Simulation summary

1. tetragonal K3Mn2Cl7 (I4/mmm, tetragonal): r2SCAN+U cell volume V 643.0 Å³, number of formula units Z 2
2. tetragonal SnGeTe2 (P4/mmm, tetragonal): DFT (PBEsol) cell volume V 113.9 Å³, number of formula units Z 1
3. C18H18N2O (P21): r2SCAN+rVV10 cell volume V (78 atoms) 698.1 Å³
4. rhombohedral InGa4N5 (R3m, rhombohedral): PET-OMat-S (machine-learned potential) cell volume V (hexagonal axes) 377.8 Å³, number of formula units Z 3
5. YAH (YAlO3): SevenNet-l3i5 (machine-learned potential) cell volume V (10 atoms) 120.9 Å³
6. monoclinic CoTeO4 (P2_1/c, monoclinic): r2SCAN+U cell volume V 134.5 Å³, number of atoms in the cell 12
7. tetragonal MgSn3O4 (P4/mmm, tetragonal): DFT (PBE) cell volume V (Z = 1) 141.4 Å³, volume per atom 17.68 Å³
8. monoclinic Rb2Na2Cd2TeSe3 (Pm, monoclinic): SevenNet-0 (machine-learned potential) cell volume V 331.7 Å³, number of atoms in the cell 10